Calculated properties

Within r2SCAN+rVV10, Ag2TaSbO6 (Imma, orthorhombic) is found to have a formation energy of -1.70 eV/atom.
Within DFT-PBEsol, the point defect Sb_Ti (15-fold site) in hexagonal Ti5Si3 (substitution level 1/20) is found to have a density of states within about 0.4 eV of the Fermi level of 0.775 states/eV per atom.
Within r2SCAN+rVV10, amorphous Hf0.57Ta0.37Zr0.06O2.185 (remark: a learned potential made the glass) is found to have a density of 8.43 g/cm³.
Within DFT-r2SCAN, MoZn7 (Fm-3m) is found to have a formation energy of -0.02 eV/atom.
The neutral point defect S_Te (site 4 of 4) in a sheet of Ga6Te4SeS (simulation box of 60 atoms) was studied in DFT (LDA) (remark: doubtful), where its ionization potential equals 5.48 eV.
Within optPBE-vdW, NiSb2Se6 (C2/m, monoclinic) is found to have a density of states within about 0.2 eV of the Fermi level of 0.466 states/eV per atom.
RhSb2 (Pnnm, orthorhombic) was studied in DFT-r2SCAN, where its elastic constant (C11) equals 197 GPa, its elastic constant (C12) equals 73.1 GPa, its elastic constant (C13) equals 103 GPa, its elastic constant (C22) equals 256 GPa, its elastic constant (C23) equals 54.5 GPa and its elastic constant (C33) equals 133 GPa.
Within r2SCAN+rVV10, Cs2LiAs (Cmcm, orthorhombic) is found to have an energy above hull of 0.0 meV/atom, a cohesive energy of 2.16 eV/atom and a density of 3.96 g/cm³.
Within DFT-r2SCAN, hexagonal WSi2 (P6222, hexagonal) is found to have a calculated gap between filled and empty levels of 0.129 eV.
Sr2Al7 (P-3m1, trigonal) was studied in DFT-r2SCAN, where its formation energy equals -0.19 eV/atom.
Cd(CH4N2S)2(SCN)2 (P-1, triclinic) was studied in r2SCAN+rVV10, where its mean Bader charge (Cd) equals 1.18 e, its mean Bader charge (C) equals 0.82 e, its mean Bader charge (N) equals -1.35 e, its mean Bader charge (H) equals 0.48 e and its mean Bader charge (S) equals -0.05 e.
Al2VSe2S2 (P-3m1, trigonal) was studied in r2SCAN+rVV10, where its formation energy equals -1.10 eV/atom.
Within r2SCAN+rVV10, LiBiI4 (P2/m, monoclinic) is found to have a mean Bader charge (Li) of 0.91 e, a mean Bader charge (Bi) of 1.19 e and a mean Bader charge (I) of -0.52 e.
Within DFT-r2SCAN, Ni5Si3 (Cmmm, orthorhombic) is found to have an elastic constant (C44) of 70.3 GPa, an elastic constant (C55) of 107 GPa and an elastic constant (C66) of 118 GPa.
SrBiO3 (R-3, rhombohedral) was studied in DFT-r2SCAN, where its formation energy equals -2.01 eV/atom.
Within PET-MAD-S 1.6 (machine-learned potential), Ta3Tl2S6 (R32, rhombohedral) is found to have a bulk modulus of 57 GPa.
Within G0W0+BSE, C4H4I2 (P-1, triclinic) is found to have a binding energy of the lowest direct exciton of 1.011 eV, an energy of the lowest bright exciton of 4.130 eV and a refractive index at 589 nm with excitons of 1.955.
Within DFT-r2SCAN, Sr2CuTaO6 (Fm-3m) is found to have a formation energy of -2.63 eV/atom.
Ba2AgZrTe5 (Cmc21, orthorhombic) was studied in r2SCAN+rVV10, where its states at the Fermi level per eV per atom of its element (Ag 4d) equals 0.23, its states at the Fermi level per eV per atom of its element (Ba 5d) equals 0.073, its states at the Fermi level per eV per atom of its element (Zr 4d) equals 0.27, its states at the Fermi level per eV per atom of its element (Te 5s) equals 0.005 and its states at the Fermi level per eV per atom of its element (Te 5p) equals 0.59.
Sr3Al2N4 (Pnna) was studied in DFT-r2SCAN, where its elastic constant (C11) equals 186 GPa, its elastic constant (C12) equals 53.9 GPa, its elastic constant (C13) equals 69.0 GPa, its elastic constant (C22) equals 210 GPa, its elastic constant (C23) equals 25.6 GPa and its elastic constant (C33) equals 159 GPa.
Within r2SCAN + spin-orbit coupling, p-type carriers in YCu2ScTe4 (P2/m, monoclinic) (remark: The undoped crystal's own electrons and holes change the coefficient by 10 μV/K or more up to 10¹⁸ per cm³ at 300 K, up to 10¹⁹ at 600 K and up to 10²⁰ at 900 K, and the second set's often at heavier doping and lower temperature too. Those values hang on the gap, and on giving electrons and holes the same relaxation time. r2SCAN usually makes a gap too narrow. HSE06 gives these bands a gap of 0.49 eV) is found to have a Seebeck coefficient at 900 K (doping 1e+18 per cm³) of 55 μV/K, a Seebeck coefficient at 900 K (doping 1e+19 per cm³) of 107 μV/K, a Seebeck coefficient at 900 K (doping 1e+20 per cm³) of 172 μV/K and a Seebeck coefficient at 900 K (doping 1e+21 per cm³) of 64 μV/K.
KMo3Se3 (P63/m, hexagonal) was studied in DFT-r2SCAN, where its absorption of a small sphere in water (400 to 700 nm) equals 5.6 μm²/μm³ and its absorption of a small sphere in water (700 to 1350 nm) equals 1.0 μm²/μm³.
Within DFT-r2SCAN, CaY2ScAs4 (P2/m, monoclinic) is found to have a unscreened plasma energy of free electrons of 3.04 eV, a least unscreened plasma energy over polarisations of 2.85 eV, a lowest plasmon of 16.13 eV, a sunlight absorbed by an opaque piece of 62 %, a daylight through a 10 nm film of 51 % and a width of hyperbolic range of 0.00 eV.
Within r2SCAN+rVV10, hexagonal TaSi2(10-10) grown on cubic CsPbF3(110) (remark: this method failed a lab check: work of separation) is found to have a work of separation of 1.28 J/m².
Within DFT-r2SCAN, recoil-free γ-ray resonance absorption by ruthenium-99 in TaVRu2Sb2 (Pm, monoclinic) is found to have a mean isomer shift against Ru metal of -0.17 mm/s.
Within DFT-r2SCAN, In2AlP2As (P3m1, trigonal) is found to have an onset of strong absorption (10 per μm) of 2.479 eV, a reflectance at 589 nm of 31.48 %, a refractive index at 589 nm of 3.543, an extinction coefficient at 589 nm of 0.205, a refractive index at 193 nm of 1.449 and an extinction coefficient at 193 nm of 2.634.
Electrons in Mg6Bi2AsN (Fm-3m) was studied in r2SCAN + spin-orbit coupling (remark: The undoped crystal's own electrons and holes change the coefficient by 10 μV/K or more up to 10¹⁸ per cm³ at 900 K, and the second set's often at heavier doping and lower temperature too. Those values hang on the gap, and on giving electrons and holes the same relaxation time. r2SCAN usually makes a gap too narrow. HSE06 gives these bands a gap of 0.39 eV), where its highest power factor over relaxation time (with a coefficient of at least 100 microvolt per K, 300 K) equals 0.64 ×10¹⁰ W/(m K² s).
Pd3Ag7 (C2/m) was studied in DFT-r2SCAN, where its elastic constant (C11) equals 190 GPa, its elastic constant (C12) equals 106 GPa, its elastic constant (C13) equals 79.8 GPa, its elastic constant (C22) equals 154 GPa, its elastic constant (C23) equals 112 GPa and its elastic constant (C33) equals 184 GPa.
Within r2SCAN, at 300 K with vibrations, ThRh5P2 (Immm, orthorhombic) is found to have a volume at 300 K with vibrations by r2SCAN of 15.70 Å³ per atom.
Rb2VOF5 (I4mm, tetragonal) was studied in DFT-r2SCAN, where its calculated band gap equals 3.30 eV.
GdAlO3 perovskite was studied in optB88-vdW, where its isotropic shear modulus equals 114 GPa, its isotropic Young's modulus equals 285 GPa, its isotropic Poisson's ratio equals 0.253, its elastic constant C11 equals 286 GPa, its elastic constant C12 equals 121 GPa and its elastic constant C13 equals 116 GPa. Experimentally, it has a shear modulus of 120 GPa (perovskite, isotropic aggregate value).
HgZnSe2 (I-42d, tetragonal) was studied in r2SCAN and r2SCAN+rVV10, where its highest polar longitudinal frequency equals 237 cm-1.